DFT results

When SrMg2RhZn (No. 123) is calculated with r2SCAN meta-GGA, the energy above hull is 74 meV/atom, the cohesive energy is 2.70 eV/atom, the states at Fermi level is 0.46 per eV per atom, the unenhanced Sommerfeld coefficient is 5.45 mJ/(mol K²) and the density is 4.18 g/cm³.
When CaRh2GaGe (No. 129) is calculated with r2SCAN meta-GGA, the energy above hull is 0.0 meV/atom, the cohesive energy is 4.76 eV/atom, the states at Fermi level is 0.39 per eV per atom, the unenhanced Sommerfeld coefficient is 4.60 mJ/(mol K²) and the density is 7.25 g/cm³.
When Ag2Al (No. 225) is calculated with GGA-PBEsol, the lowest optical phonon at the zone centre (negative if imaginary) is 115.8 cm⁻¹, the mean linear thermal expansion coefficient at 300 K is 17.75 10⁻⁶/K, the mean Grüneisen parameter at 300 K is 2.151, the heat capacity at constant pressure at 300 K is 74.25 J/(mol K) and the entropy at 298.15 K is 120.93 J/(mol K). In experiments on Ag2Al (P63/mmc), the heat capacity is 75.3 J/(mol K) (298 K). In experiments on Ag2Al (P63/mmc), the linear thermal expansion coefficient is 23 10⁻⁶/K (293 K, polycrystalline average derived from measured a- and c-axis expansion, X-ray diffraction).
We ran PBEsol+DMFT on Ni3PtAu4 (R-3m) and found that its electronic heat capacity coefficient γ is 74.320 mJ/(mol K²).
We ran r2SCAN+rVV10 on CaLa2Se3 (Immm) and found that its energy above hull is 40 meV/atom, its cohesive energy is 5.38 eV/atom, its states at Fermi level is 0.44 per eV per atom, its unenhanced Sommerfeld coefficient is 6.18 mJ/(mol K²) and its density is 5.62 g/cm³.
We ran r2SCAN meta-GGA on Nb6W5Al (No. 71) and found that its energy above hull is 58 meV/atom, its cohesive energy is 6.91 eV/atom, its states at Fermi level is 0.57 per eV per atom, its unenhanced Sommerfeld coefficient is 16.0 mJ/(mol K²), its density is 12.35 g/cm³ and its formation energy with spin-orbit coupling is -0.063 eV/atom.
We ran r2SCAN+rVV10, harmonic on Y5SbTe4 (No. 139) and found that its top of the phonon spectrum by r2SCAN is 200 cm⁻¹, its vibrational entropy at 298 K by r2SCAN is 423 J/(mol K), its most imaginary phonon (negative, or 0 if there is none) by r2SCAN is 0 cm⁻¹, its root-mean-square displacement of Te along one axis at 0 K by r2SCAN is 0.0392 Å, its mean frequency of Te's vibrations by r2SCAN is 108 cm⁻¹ and its mean force constant of Te by r2SCAN is 102 N/m.
We ran r2SCAN meta-GGA on BaCa3Rh (No. 221) and found that its energy above hull is 20 meV/atom, its cohesive energy is 2.97 eV/atom, its states at Fermi level is 0.52 per eV per atom, its unenhanced Sommerfeld coefficient is 6.15 mJ/(mol K²) and its density is 3.24 g/cm³.